Computed values

| Formula | Symmetry | Method | Result |
|---|---|---|---|
| hexagonal cadmium(II) selenide | - | MACE-MPA-0 (machine-learned potential) | cell volume (4 atoms) 121.2 Å³; volume per atom 30.30 Å³ |
| germanium-I | - | DFT (LDA) | unit cell volume (8 atoms) 181.0 Å³ |
| SnGe$_5$ | Imm2 | DFT-r2SCAN | volume of the conventional unit cell (Z = 2) 296.8 Å³ |
| KCdSbI$_5$Br | P1 | DFT-r2SCAN | conventional cell volume 386.2 Å³; number of formula units Z 1; volume per atom 42.91 Å³ |
| CaMg2P2O8 | P-3 | MACE-MPA-0 (machine-learned potential) | unit-cell volume (Z = 1) 179.9 Å³ |
| BaVF$_6$ | R-3m | r2SCAN+rVV10 | unit cell volume (hexagonal axes) 330.4 Å³; number of atoms in the cell 24; volume per atom 13.77 Å³ |
| Rb$_2$Pb$_2$Pt$_2$O$_7$ | P-1 | DFT-HSE06 | cell volume (26 atoms) 444.6 Å³; volume per atom 17.10 Å³ |
| CsK3H3Br | Pmmm | PET-MAD-S 1.6 (machine-learned potential) | volume of the conventional unit cell 234.1 Å³; number of atoms in the cell 8 |
| Sb$_{17}$S$_{27}$ | P1 | r2SCAN+rVV10 | unit cell volume (Z = 1) 1089 Å³; volume per atom 24.74 Å³ |
| epsilon-LiV$_2$O$_5$ | - | DFT-PBEsol | conventional cell volume 182.8 Å³; number of atoms in the cell 16; volume per atom 11.42 Å³ |
| AuCl | P63mc | DFT-r2SCAN | cell volume (4 atoms) 91.09 Å³ |
| metallic lithium (Li) | Fm-3m | DFT-PBEsol | volume of the unit cell (4 atoms) 80.72 Å³ |
| strontium hafnium sulfide (SrHfS$_3$) | P2$_1$/m | DFT-r2SCAN | unit-cell volume 244.9 Å³; number of formula units Z 2; volume per atom 24.49 Å³ |
| Mg$_4$InGa$_7$Te$_{16}$ | P1 | DFT-r2SCAN | conventional cell volume 923.4 Å³; number of atoms in the cell 28 |
| Ba$_2$HfO$_4$ | Pbam | HSE12 | conventional cell volume (14 atoms) 234.0 Å³ |
| VMo2C2 | R-3m | DFT-r2SCAN | unit cell volume (hexagonal axes) 165.4 Å³; number of formula units Z 3; volume per atom 11.03 Å³ |
| KBiTe$_2$ | R-3m | DFT-r2SCAN | cell volume V (hexagonal axes, Z = 3) 446.9 Å³ |
| NaCl$_2$ | C2/m | DFT-r2SCAN | cell volume 301.3 Å³; number of formula units Z 4; volume per atom 25.11 Å³ |
| NaYbS$_2$ | R-3m | r2SCANh | cell volume V (hexagonal axes) 262.1 Å³; number of formula units Z 3 |
| Pb$_3$Ga$_{10}$GeO$_{20}$ | C2/m | DFT-r2SCAN | volume of the unit cell (68 atoms) 885.4 Å³ |
| Li$_2$BaSiS$_4$ | I-42m | optB86b-vdW | conventional cell volume (Z = 2) 346.4 Å³ |
| Hf$_2$Nb$_2$CN | P3m1 | DFT-r2SCAN | cell volume (Z = 1) 88.62 Å³; volume per atom 14.77 Å³ |
| SrHI$_3$O$_9$ | P2$_1$/c | DFT-r2SCAN | cell volume V 838.9 Å³; number of formula units Z 4 |
| TiWP$_2$ | P-6m2 | DFT-PBE | cell volume V 59.56 Å³; number of formula units Z 1 |